DFT results

| Formula | Symmetry | Functional | Magnitude of the Fe spin magnetic moment with spin-orbit coupling [μ_B] |
|---|---|---|---|
| La3FeSn3 | C2/m | r²SCAN | 3.00 |